Simulation summary

According to DFT-HSE06, monoclinic fergusonite lutetium niobate has an average distance from Lu to its 8 nearest neighbors of 2.325 Å.